{"compound": "BaPt2P", "space_group": "I4_1/amd, tetragonal", "method": "HSE", "minimum optical phonon frequency ω_min at the Γ point (imaginary modes negative) [cm⁻¹]": 24.11}
{"compound": "W2IrPt", "space_group": "Pmmm, orthorhombic", "method": "r²SCAN", "cell volume per atom [Å3/atom]": 15}
{"compound": "Li7CmO6", "space_group": "P1, triclinic", "method": "r²SCAN", "cell volume per atom [Å3/atom]": 10}
{"compound": "Pbam Ti9Se2(010) on P63/mmc LiNbO2(0001)", "method": "r2SCAN+rVV10 with HSE06 band edges", "remark": "this method failed a lab check: a barrier's change between two metals on one substrate", "n-type Schottky barrier [eV]": 2.17, "p-type Schottky barrier [eV]": 0.19}
{"compound": "CsRbAgP", "space_group": "Ama2, orthorhombic", "method": "r2SCAN+rVV10", "absolute value of eQV_zz/h at the rubidium nucleus [MHz]": 12.3, "frequency of the uppermost Rb NQR line [MHz]": 6.21, "electric field gradient Vzz at Ag [×10²¹ V/m²]": -23.3, "η of the EFG at Ag": 0.08, "electric field gradient Vzz at P [×10²¹ V/m²]": -2.75, "η of the EFG at P": 0.50}
{"compound": "anti-Ruddlesden–Popper Ca4As2O", "method": "SevenNet-0 (machine-learned potential)", "cell volume per atom [Å3/atom]": 23}
{"compound": "Zn5SeS4", "space_group": "P3m1, trigonal", "system": "holes", "method": "r2SCAN + SOC", "S (600 K, doping 1e+18 cm⁻³) [μV/K]": 497, "S (600 K, doping 1e+19 cm⁻³) [μV/K]": 304, "S (600 K, doping 1e+20 cm⁻³) [μV/K]": 151, "S (600 K, doping 1e+21 cm⁻³) [μV/K]": 49}
{"compound": "HgCd4Se5", "space_group": "R3m, rhombohedral", "method": "HSE06 + SOC", "intrinsic Seebeck coefficient at 600 K [μV/K]": -592, "intrinsic Seebeck coefficient at 900 K [μV/K]": -410}
{"compound": "Mg3IrCu", "space_group": "Cmcm, orthorhombic", "method": "r²SCAN", "n(Ir 5d) per atom summed over filled states": 8.8, "band center ε_5d − EF of occupied Ir states [eV]": -2.32, "n(Cu 3d) per atom summed over filled states": 9.8, "band center ε_3d − EF of occupied Cu states [eV]": -3.14}
{"compound": "WOBr4", "space_group": "I4, tetragonal", "method": "r2SCAN+rVV10", "electron effective mass mn* (density of states) [m_0]": 1.5, "NC (300 K) [cm⁻³]": 4.6e+19, "energy difference between the first and second conduction bands [eV]": 0.52, "hole effective mass mh* [m_0]": 2.9, "mh* (DOS) [m_0]": 7.7, "effective density of states at the valence band edge at 300 K [cm⁻³]": 5.3e+20}
{"compound": "inverse spinel CoFe2O4", "space_group": "Imma, orthorhombic", "method": "r2SCAN0", "remark": "in the model cell's axes, which needn't be the real crystal's", "elastic stiffness constant C11 [GPa]": 340, "elastic stiffness constant C12 [GPa]": 130, "elastic stiffness constant C13 [GPa]": 164, "elastic stiffness constant C33 [GPa]": 292, "elastic stiffness constant C44 [GPa]": 91.1, "elastic stiffness constant C66 [GPa]": 60.7}
{"compound": "ScTiS", "space_group": "P4/nmm, tetragonal", "method": "GGA-PBEsol", "elastic stiffness constant C13 [GPa]": 48.09, "elastic stiffness constant C33 [GPa]": 201.4, "elastic stiffness constant C44 [GPa]": 59.64, "largest local magnetic moment (spin contribution) [μB]": 0.171, "intraband plasma frequency ωp (isotropic average) [eV]": 3.160, "free-carrier plasma energy in the ab plane [eV]": 3.260}
{"compound": "MoFe2Al", "space_group": "Fm-3m", "system": "Cr substituting for Mo, 1 in 8", "method": "PBEsol+DMFT", "remark": "not the ground state", "long-time d-shell moment in the paramagnet (maximum over sites) [μB]": 1.933, "largest unscreened (instantaneous) d-shell local moment [μB]": 2.650}
{"compound": "Ca2ZnGa", "space_group": "Fm-3m, cubic", "method": "r²SCAN", "shear modulus μ [GPa]": 26.8, "Young's modulus E [GPa]": 65.9, "Poisson ratio (ν)": 0.23, "density [g/cm3]": 3.68, "hydrostatic bulk modulus [GPa]": 40.4, "universal elastic anisotropy index": 1.8}
{"compound": "Pd2CuAu", "space_group": "P4/mmm", "method": "r²SCAN", "real part of the relative permittivity at 633 nm": -9.5, "imaginary part of the dielectric function at 633 nm": 16}
{"compound": "FeRhAl2", "space_group": "I4/mmm", "system": "double counting: fixed, bands: r2scan, kelvin: 600", "method": "r2SCAN+DMFT at 600 K with a fixed double counting", "DMFT magnetic-ion character of the band-edge states (lesser of the two edge values, 0 if there is no gap or a broad band defines it) [%]": 0.00}
{"compound": "Fe2As3Se", "space_group": "Pm, monoclinic", "method": "r²SCAN", "ρ × λ (worst axis) [×10⁻¹⁶ Ω m²]": 132, "current spin polarization [%]": 5}
{"compound": "C14H30CuN8O2S2", "space_group": "P-1, triclinic", "method": "r2SCAN+rVV10", "spin splitting between the valence band edges [eV]": 0.51, "CBM offset between the two spin channels [eV]": 2.77}
{"compound": "Cs2CdSeS", "space_group": "Ima2", "method": "r²SCAN", "directional harmonic mean hole mass ⟨1/mh*⟩⁻¹ [m_0]": 1.810, "highest zone-center phonon frequency of the computed cell [cm⁻¹]": 247.3, "energy of mixing ΔE_mix (reference states: Cs2CdS2 and Cs2CdSe2, both in space group Ibam) [meV atom⁻¹]": 3.220}
{"compound": "AgGaO2", "space_group": "Pna2_1, orthorhombic", "method": "r²SCAN", "K/G": 7.21, "longitudinal sound velocity [km s⁻¹]": 4.58, "shear-wave speed cs [km s⁻¹]": 1.57, "Debye-averaged speed of sound [km s⁻¹]": 1.78, "θD [K]": 222, "glass limit of κ_lat [W m⁻¹ K⁻¹]": 0.75}
{"compound": "La2Cu4Sn3Ge", "space_group": "P-4m2, tetragonal", "method": "r²SCAN", "electric field gradient Vzz at La [×10²¹ V/m²]": 3.45, "η of the EFG at La": 0.30, "absolute value of eQV_zz/h at the lanthanum nucleus [MHz]": 17.2, "frequency of the uppermost La NQR line [MHz]": 3.65, "electric field gradient Vzz at Ge [×10²¹ V/m²]": -11.7, "η of the EFG at Ge": 0.00}
{"compound": "Ir2SnSi", "space_group": "Pmmn, orthorhombic", "method": "r²SCAN", "average Ir Bader charge [e]": -1.21, "average Sn Bader charge [e]": 0.88, "average Si Bader charge [e]": 1.54}
{"compound": "VWCN", "space_group": "Pmn2_1, orthorhombic", "method": "PET-OMAD-S (machine-learned potential)", "cell volume per atom [Å3/atom]": 9}
{"compound": "Nb5Mn4P4", "space_group": "I4/m, tetragonal", "method": "r²SCAN", "enthalpy of formation [eV per atom]": -0.8}